- Ca32Ti7RuN32 [P1]: r2SCANh density 3.20 g/cm³, energy above competing phases 18 meV/atom
- AuCrSnTe5 [P2/m]: r2SCAN+rVV10 density 7.23 g/cm³, energy above competing phases 19 meV/atom, cohesive energy 3.18 eV/atom, states at Fermi level 0.15 per eV per atom
- La2Pd2S5 [P4_2/m]: r2SCAN+rVV10 density 5.45 g/cm³, energy above competing phases 33 meV/atom, cohesive energy 5.23 eV/atom
- Cu3ZnF7 [R3m]: r2SCAN density 4.22 g/cm³
- ZrNbB4 [Pmma], superlattice, 2/2 stacking: r2SCAN density 6.457 g/cm³, mean distance to the nearest neighbour 2.018 Å, lattice constant a 3.132 Å, lattice constant b 3.452 Å, lattice constant c 10.82 Å, mean distance from Zr to its 12 nearest neighbours 2.509 Å
- NiIr2O6 [P321]: r2SCAN density 10.00 g/cm³, energy above competing phases 61 meV/atom, cohesive energy 4.92 eV/atom, states at Fermi level 0.43 per eV per atom
- Ca2CoSi [R3m]: r2SCAN+rVV10 density 2.71 g/cm³
- NaLi2P [R3m]: PBEsol density 1.471 g/cm³, mean distance to the nearest neighbour 2.542 Å, lattice constant a 4.251 Å, lattice constant c 14.68 Å, mean distance from the P site to its 10 nearest neighbours 2.742 Å
- TiSn2O6 [P-31m]: r2SCAN density 6.244 g/cm³, mean distance to the nearest neighbour 2.013 Å, lattice constant a 5.183 Å, lattice constant c 4.359 Å, mean distance from the Ti site to its 6 nearest neighbours 1.997 Å
- strontium zinc oxide [Pnma]: r2SCAN density 5.58 g/cm³, energy above competing phases -13 meV/atom, cohesive energy 4.54 eV/atom
- PbMn4Se2Te3 [I-4m2]: r2SCAN density 5.032 g/cm³, mean distance to the nearest neighbour 2.690 Å, lattice constant a 4.444 Å, lattice constant c 32.34 Å, mean distance from the Mn site to its 4 nearest neighbours 2.669 Å
- K2BaTa2O7 [I4/mmm]: r2SCAN density 6.48 g/cm³, energy above competing phases -33 meV/atom, cohesive energy 6.29 eV/atom